First-principles data

1. BaMg2Rh (space group Cmcm): DFT (r2SCAN) energy above the ground-state hull 26 meV atom⁻¹, cohesive energy 3.03 eV per atom, electronic DOS g(EF) 0.60 per eV per atom, bare electronic specific heat coefficient γ 5.64 mJ/(mol K²), D_calc 4.55 g/cm3
2. Cs2Ce2ScS6 (space group C2/m): r2SCAN+rVV10 energy above the ground-state hull 24 meV atom⁻¹, cohesive energy 5.06 eV per atom, electronic DOS g(EF) 0.94 per eV per atom, bare electronic specific heat coefficient γ 24.3 mJ/(mol K²), D_calc 3.81 g/cm3
3. LaZn2Si2 (space group No. 129): DFT (r2SCAN) energy above the ground-state hull 60 meV atom⁻¹, cohesive energy 3.68 eV per atom, electronic DOS g(EF) 0.25 per eV per atom, bare electronic specific heat coefficient γ 2.90 mJ/(mol K²), D_calc 5.77 g/cm3
4. TaCoNi2 (space group No. 69): PBEsol+DMFT γel 10.772 mJ/(mol K²)
5. Sb3O2S2 (space group No. 12): r2SCAN+rVV10 energy above the ground-state hull 83 meV atom⁻¹, cohesive energy 3.65 eV per atom, electronic DOS g(EF) 0.26 per eV per atom, bare electronic specific heat coefficient γ 4.27 mJ/(mol K²), D_calc 5.37 g/cm3, ΔEf with SOC -0.750 eV per atom
6. Pd6Cu5In (space group No. 65): DFT (r2SCAN) energy above the ground-state hull 0.0 meV atom⁻¹, cohesive energy 4.12 eV per atom, electronic DOS g(EF) 0.21 per eV per atom, bare electronic specific heat coefficient γ 6.0 mJ/(mol K²), D_calc 10.69 g/cm3
7. Zr2Ti2AsSb (space group I4mm): PBEsol+DMFT γel 9.708 mJ/(mol K²)
8. La3Pt7Ag2 (space group No. 166): DFT (r2SCAN) energy above the ground-state hull 60 meV atom⁻¹, cohesive energy 5.67 eV per atom, electronic DOS g(EF) 0.56 per eV per atom, bare electronic specific heat coefficient γ 15.7 mJ/(mol K²), D_calc 14.01 g/cm3, ΔEf with SOC -0.868 eV per atom
9. NiGa2O4 (space group P4122): r2SCAN+U phonon entropy at 50 K 3.5 J/(mol K), phonon entropy at 100 K 21.0 J/(mol K), phonon entropy at 200 K 69.3 J/(mol K), phonon entropy at 298 K 115.5 J/(mol K), phonon entropy at 600 K 219.1 J/(mol K), phonon entropy at 1000 K 303.8 J/(mol K) [experiment: NiGa2O4 (Fd-3m): standard entropy 130.2 J/(mol K) (298 K)]
10. Mg3PtAu2 (space group No. 123): DFT (r2SCAN) energy above the ground-state hull 9 meV atom⁻¹, cohesive energy 3.64 eV per atom, electronic DOS g(EF) 0.29 per eV per atom, bare electronic specific heat coefficient γ 4.08 mJ/(mol K²), D_calc 10.89 g/cm3, ΔEf with SOC -0.691 eV per atom
11. Y5GaBi2 (space group No. 55): r2SCAN+rVV10 energy above the ground-state hull 44 meV atom⁻¹, cohesive energy 4.52 eV per atom, electronic DOS g(EF) 0.60 per eV per atom, bare electronic specific heat coefficient γ 11.28 mJ/(mol K²), D_calc 6.81 g/cm3, ΔEf with SOC -0.770 eV per atom
12. Ag2AlTeSe4 (space group P1): r2SCAN+rVV10 energy above the ground-state hull 118 meV atom⁻¹, cohesive energy 3.20 eV per atom, electronic DOS g(EF) 0.37 per eV per atom, bare electronic specific heat coefficient γ 6.88 mJ/(mol K²), D_calc 5.55 g/cm3, ΔEf with SOC -0.269 eV per atom